{"compound": "α-aluminium oxide", "system": "V_O-N_O pair", "method": "hybrid DFT (HSE06)", "remark": "shallow levels aren't counted", "highest stable charge state q_max [e]": 4, "lowest stable charge state [e]": -1}
{"compound": "wurtzite AlN", "space_group": "P63mc", "system": "Hf on Al's site next to Sc on Al's site", "method": "hybrid DFT (HSE06)", "remark": "shallow levels aren't counted", "highest stable charge state q_max [e]": 1, "lowest stable charge state [e]": -1}
{"compound": "CaF2", "space_group": "Fm-3m", "system": "Y on Ca's site next to a vacancy of F", "method": "hybrid DFT (HSE06)", "remark": "shallow levels aren't counted", "highest stable charge state q_max [e]": 2, "lowest stable charge state [e]": -1}
{"compound": "ordered Hf0.5Zr0.5O2", "space_group": "Pc", "system": "Ti_Hf-La_Zr pair, modeled as an ordered alloy", "method": "hybrid DFT (HSE06)", "remark": "the host may rearrange around La_Zr–Ti_Hf(+1); shallow levels aren't counted", "highest stable charge state q_max [e]": 1}
{"compound": "cubic scandium(III) oxide", "system": "Si_Sc-Si_Sc pair", "method": "hybrid DFT (HSE06)", "remark": "the host may rearrange around Si_Sc–Si_Sc(+4); shallow levels aren't counted", "highest stable charge state q_max [e]": 4}
{"compound": "hafnon (hafnium orthosilicate)", "system": "P_Si-N_O pair", "method": "hybrid DFT (HSE06)", "remark": "N_O–P_Si(+6) may not be converged; the host may rearrange around N_O–P_Si(+6); shallow levels aren't counted", "highest stable charge state q_max [e]": 6}
{"compound": "diamond cubic Si", "space_group": "Fd-3m", "system": "Au on Si's site next to Ge on Si's site", "method": "hybrid DFT (HSE06)", "remark": "shallow levels aren't counted", "highest stable charge state q_max [e]": 1, "lowest stable charge state [e]": -1}